Computed values

According to r²SCAN, MgCa2 (#63) has a formation energy relative to the convex hull of 43 meV atom⁻¹, a cohesive energy per atom of 1.98 eV/atom, an electronic DOS g(EF) of 0.88 per eV per atom, a bare linear specific-heat coefficient γb of 6.21 mJ/(mol K²) and a D_calc of 1.64 g/cm³.
At the r²SCAN level, PdAgS4 (#13) shows a formation energy relative to the convex hull of 82 meV atom⁻¹, a cohesive energy per atom of 3.26 eV/atom, an electronic DOS g(EF) of 0.63 per eV per atom, a bare linear specific-heat coefficient γb of 8.94 mJ/(mol K²) and a D_calc of 4.74 g/cm³.
At the r²SCAN level, EuLiAs (#62) shows a formation energy relative to the convex hull of 0.0 meV atom⁻¹, a cohesive energy per atom of 3.42 eV/atom, an electronic DOS g(EF) of 0.13 per eV per atom, a bare linear specific-heat coefficient γb of 0.96 mJ/(mol K²) and a D_calc of 5.91 g/cm³.
According to r²SCAN, Pd4TiHf2Sb4 (#6) has a formation energy relative to the convex hull of 91 meV atom⁻¹, a cohesive energy per atom of 4.63 eV/atom, an electronic DOS g(EF) of 0.17 per eV per atom, a bare linear specific-heat coefficient γb of 4.4 mJ/(mol K²), a D_calc of 9.85 g/cm³ and an energy of formation including the spin-orbit interaction of -0.625 eV/atom.
At the r²SCAN level, GaCu3Sr4 (#25) shows a formation energy relative to the convex hull of 55 meV atom⁻¹, a cohesive energy per atom of 2.84 eV/atom, an electronic DOS g(EF) of 0.73 per eV per atom, a bare linear specific-heat coefficient γb of 13.76 mJ/(mol K²) and a D_calc of 4.37 g/cm³.
According to r²SCAN, Au3Cu12Ni (#123) has a formation energy relative to the convex hull of 6 meV atom⁻¹, a cohesive energy per atom of 3.88 eV/atom, an electronic DOS g(EF) of 0.24 per eV per atom, a bare linear specific-heat coefficient γb of 9.0 mJ/(mol K²), a D_calc of 11.68 g/cm³ and an energy of formation including the spin-orbit interaction of -0.035 eV/atom.
At the r²SCAN level, Rh5Mn2SiB2 (#127) shows a formation energy relative to the convex hull of 0.0 meV atom⁻¹, a cohesive energy per atom of 5.73 eV/atom, an electronic DOS g(EF) of 0.19 per eV per atom, a bare linear specific-heat coefficient γb of 4.4 mJ/(mol K²) and a D_calc of 9.17 g/cm³.
According to r²SCAN, Mo4NbSc (#216) has a formation energy relative to the convex hull of 54 meV atom⁻¹, a cohesive energy per atom of 5.50 eV/atom, an electronic DOS g(EF) of 0.45 per eV per atom, a bare linear specific-heat coefficient γb of 6.30 mJ/(mol K²) and a D_calc of 8.24 g/cm³.
According to r²SCAN, Fe5YbP3 (#62) has a formation energy relative to the convex hull of 0.0 meV atom⁻¹, a cohesive energy per atom of 4.54 eV/atom, an electronic DOS g(EF) of 0.50 per eV per atom, a bare linear specific-heat coefficient γb of 10.71 mJ/(mol K²), a D_calc of 7.64 g/cm³ and an energy of formation including the spin-orbit interaction of -0.606 eV/atom.
At the r²SCAN level, Ag4Sc3Ca (#123) shows a formation energy relative to the convex hull of 37 meV atom⁻¹, a cohesive energy per atom of 3.44 eV/atom, an electronic DOS g(EF) of 0.73 per eV per atom, a bare linear specific-heat coefficient γb of 13.76 mJ/(mol K²) and a D_calc of 6.01 g/cm³.
According to r²SCAN, Y3CuGa3Ge2 (P-62m) has a formation energy relative to the convex hull of 59 meV atom⁻¹, a cohesive energy per atom of 4.33 eV/atom, an electronic DOS g(EF) of 0.35 per eV per atom, a bare linear specific-heat coefficient γb of 7.47 mJ/(mol K²) and a D_calc of 6.45 g/cm³.
According to r²SCAN, Ga3Pt4YCa2 (#115) has a formation energy relative to the convex hull of 91 meV atom⁻¹, a cohesive energy per atom of 4.93 eV/atom, an electronic DOS g(EF) of 0.47 per eV per atom, a bare linear specific-heat coefficient γb of 11.1 mJ/(mol K²), a D_calc of 9.57 g/cm³ and an energy of formation including the spin-orbit interaction of -0.952 eV/atom.
At the r²SCAN level, NiAsS (#14) shows a formation energy relative to the convex hull of 9 meV atom⁻¹, a cohesive energy per atom of 3.86 eV/atom, an electronic DOS g(EF) of 0.37 per eV per atom, a bare linear specific-heat coefficient γb of 2.61 mJ/(mol K²) and a D_calc of 5.83 g/cm³. Experiment gives NiAsS (gersdorffite, P213) a density of 5.964 g/cm³ (299 K, X-ray diffraction).
At the r²SCAN level, Sn2La4Si (#12) shows a formation energy relative to the convex hull of 63 meV atom⁻¹, a cohesive energy per atom of 4.66 eV/atom, an electronic DOS g(EF) of 0.48 per eV per atom, a bare linear specific-heat coefficient γb of 7.91 mJ/(mol K²), a D_calc of 6.03 g/cm³ and an energy of formation including the spin-orbit interaction of -0.814 eV/atom.
At the r²SCAN level, Ca3Sr8Ba3 (#12) shows a formation energy relative to the convex hull of 60 meV atom⁻¹, a cohesive energy per atom of 1.86 eV/atom, an electronic DOS g(EF) of 0.87 per eV per atom, a bare linear specific-heat coefficient γb of 28.7 mJ/(mol K²) and a D_calc of 2.59 g/cm³.
According to r²SCAN, ZrNp2Na3S6 (#12) has a formation energy relative to the convex hull of 27 meV atom⁻¹, a cohesive energy per atom of 4.79 eV/atom, an electronic DOS g(EF) of 0.27 per eV per atom, a bare linear specific-heat coefficient γb of 7.8 mJ/(mol K²), a D_calc of 5.05 g/cm³ and an energy of formation including the spin-orbit interaction of -1.811 eV/atom.
At the r²SCAN level, Ir2CoTa (#123) shows a formation energy relative to the convex hull of 5 meV atom⁻¹, a cohesive energy per atom of 7.27 eV/atom, an electronic DOS g(EF) of 0.47 per eV per atom, a bare linear specific-heat coefficient γb of 4.40 mJ/(mol K²), a D_calc of 18.4 g/cm³ and an energy of formation including the spin-orbit interaction of -0.542 eV/atom.
At the r²SCAN level, Ag15Pd2Ba2 (#166) shows a formation energy relative to the convex hull of 44 meV atom⁻¹, a cohesive energy per atom of 3.04 eV/atom, an electronic DOS g(EF) of 0.31 per eV per atom, a bare linear specific-heat coefficient γb of 14.1 mJ/(mol K²) and a D_calc of 9.10 g/cm³.
According to r2SCAN+rVV10, Ag6PtCl12 (R-3) has a formation energy relative to the convex hull of 21 meV atom⁻¹, a cohesive energy per atom of 2.81 eV/atom, an electronic DOS g(EF) of 0.45 per eV per atom, a bare linear specific-heat coefficient γb of 20.1 mJ/(mol K²), a D_calc of 4.91 g/cm³ and an energy of formation including the spin-orbit interaction of -0.659 eV/atom.
At the r2SCAN+U level, PtCrO2 (R-3m) shows a formation energy relative to the convex hull of 0.0 meV atom⁻¹, an electronic DOS g(EF) of 0.10 per eV per atom, a bare linear specific-heat coefficient γb of 0.96 mJ/(mol K²), a D_calc of 10.38 g/cm³ and an energy of formation including the spin-orbit interaction of -1.647 eV/atom.
At the r²SCAN level, Hf2Au6In (C2/m) shows a formation energy relative to the convex hull of 27 meV atom⁻¹, a cohesive energy per atom of 4.42 eV/atom, an electronic DOS g(EF) of 0.24 per eV per atom, a bare linear specific-heat coefficient γb of 5.13 mJ/(mol K²), a D_calc of 16.44 g/cm³ and an energy of formation including the spin-orbit interaction of -0.484 eV/atom.
According to r²SCAN, Y4InAl3 (P4/mmm) has a formation energy relative to the convex hull of 57 meV atom⁻¹, a cohesive energy per atom of 4.18 eV/atom, an electronic DOS g(EF) of 0.33 per eV per atom, a bare linear specific-heat coefficient γb of 6.24 mJ/(mol K²) and a D_calc of 4.74 g/cm³.
According to r²SCAN, ordered Sc3Hf0.5Zr1.5 (#11) has a formation energy relative to the convex hull of 60 meV atom⁻¹, a cohesive energy per atom of 4.71 eV/atom, an electronic DOS g(EF) of 1.12 per eV per atom, a bare linear specific-heat coefficient γb of 13.25 mJ/(mol K²), a D_calc of 5.03 g/cm³ and an energy of formation including the spin-orbit interaction of 0.047 eV/atom.
According to r²SCAN, GaCo3La3 (#63) has a formation energy relative to the convex hull of 87 meV atom⁻¹, a cohesive energy per atom of 4.27 eV/atom, an electronic DOS g(EF) of 0.61 per eV per atom, a bare linear specific-heat coefficient γb of 10.08 mJ/(mol K²) and a D_calc of 7.19 g/cm³.